DFT results

Q: What does r²SCAN with HSE06 band edges give for nitrogen at the oxygen position in Ag3BiO3 (I41, no. 80) (site 8b at 0.04 0.91 0.66, in equilibrium with the phases into which the crystal would decompose)?
A: The energy of defect formation with the Fermi level at the gap centre is 3.98 eV.